Calculated properties

compound & symmetry & case & method & remark & result \\
\hline
ordered Hf0.5Ti2.5C2 & P3m1 & - & GFN1-xTB (tight binding) & without LO-TO splitting & highest optical phonon frequency at Γ 523 cm⁻¹ \\
pyrite-type CdSe2 & - & neutral Cd monovacancy, Cd-rich & r2SCAN+rVV10 & - & defect formation energy 2.00 eV \\